Simulation summary

Al2Zn3Se6 [R3, #146] was studied in r2SCAN, where its lattice thermal conductivity along the a axis at 300 K from the Boltzmann transport equation with r2SCAN equals 6.43 W m-1 K-1, its b-axis κl at T = 300 K obtained by solving the BTE with the r²SCAN functional equals 6.43 W m-1 K-1, its lattice thermal conductivity κL in the c direction at 300 K from the phonon BTE with the r2SCAN functional equals 7.04 W m-1 K-1, its Λ at κ_cum/κL = 0.5 (r2SCAN phonon BTE, 300 K) equals 140.8 nm, its directionally averaged lattice thermal conductivity κl at 300 K for a monoisotopic composition (Peierls–Boltzmann equation, r2SCAN) equals 6.76 W m-1 K-1 and its 4ph scattering rate Γ_4ph normalised by the total rate for heat-carrying modes at 300 K (BTE with r2SCAN force constants) equals 8.3 %.
AlBeSiO3N [P6_3/m, #176] was studied in r2SCAN, where its lattice thermal conductivity along the a axis at 300 K from the Boltzmann transport equation with r2SCAN equals 24.92 W m-1 K-1, its b-axis κl at T = 300 K obtained by solving the BTE with the r²SCAN functional equals 24.92 W m-1 K-1, its lattice thermal conductivity κL in the c direction at 300 K from the phonon BTE with the r2SCAN functional equals 97.97 W m-1 K-1, its Λ at κ_cum/κL = 0.5 (r2SCAN phonon BTE, 300 K) equals 106.1 nm, its directionally averaged lattice thermal conductivity κl at 300 K for a monoisotopic composition (Peierls–Boltzmann equation, r2SCAN) equals 49.60 W m-1 K-1 and its 4ph scattering rate Γ_4ph normalised by the total rate for heat-carrying modes at 300 K (BTE with r2SCAN force constants) equals 3.0 %.